1. KBaSr2Sc2W2O12 in P-4m2: r2SCAN+rVV10 net moment 0.00 μB/formula unit